Computed values

With r2SCAN meta-GGA, we obtain for YCu$_{2}$Ge$_{2}$ in I4/mmm, tetragonal an average linear TEC at T = 100 K of 10.1 10⁻⁶/K, an average linear TEC at T = 200 K of 13.4 10⁻⁶/K, an average linear TEC at T = 300 K of 14.3 10⁻⁶/K, an average linear TEC at T = 400 K of 14.6 10⁻⁶/K, an average linear TEC at T = 500 K of 14.8 10⁻⁶/K and an average linear TEC at T = 700 K of 15.0 10⁻⁶/K.

Calculations on CoGa$_{3}$ in P4$_{2}$/mnm, tetragonal with r2SCAN meta-GGA yield an average linear TEC at T = 1000 K of 11.0 10⁻⁶/K and an average linear TEC at T = 1300 K of 11.2 10⁻⁶/K.

With r2SCAN meta-GGA, we obtain for cubic zinc monoselenide an average linear TEC at T = 100 K of 4.0 10⁻⁶/K, an average linear TEC at T = 200 K of 7.1 10⁻⁶/K, an average linear TEC at T = 300 K of 7.9 10⁻⁶/K, an average linear TEC at T = 400 K of 8.2 10⁻⁶/K, an average linear TEC at T = 500 K of 8.3 10⁻⁶/K and an average linear TEC at T = 700 K of 8.5 10⁻⁶/K. In the lab, it shows a linear thermal expansion coefficient of 7.57 10⁻⁶/K (polycrystal, 293 to 443 K).